Calculated properties

When Zr2RhGe (No. 26) is calculated with r2SCAN, the unscreened Drude ħω_p is 2.63 eV, the unscreened plasma energy (minimum over polarisation directions) is 1.92 eV, the energy of the lowest plasmon mode is 16.41 eV, the solar absorptance α_s (opaque) is 42 %, the daylight transmission at 10 nm thickness is 20 % and the hyperbolic bandwidth is 0.00 eV.